Ti2Au2InGa3 (Fmmm) by r2SCAN+SOC => volume of the conventional unit cell (32 atoms) 534.1 Å³, volume per atom 16.69 Å³
In3AlSb3As (Cm) by r2SCAN => cell volume (16 atoms) 509.3 Å³
Fe5Ga3Si2 (Cmcm) by r2SCAN => volume of the conventional unit cell 526.8 Å³, number of formula units Z 4, volume per atom 13.17 Å³
VAlN2 (P-4m2) by PBEsol => conventional cell volume 43.23 Å³, number of formula units Z 1, volume per atom 10.81 Å³